{"formula": "ZnPdSrSi₂", "sg": "No. 119", "xc": "GGA-PBE", "unit-cell volume (10 atoms) [Å³]": 187.6, "volume per atom [Å³]": 18.76}